Calculated properties

cubic BaSnO3, at 600 K by DFT (r2SCAN) -> median free path (heat carriers) 6.7 nm, median speed (heat carriers) 3.3 km/s, median lifetime (heat carriers) 2.9 ps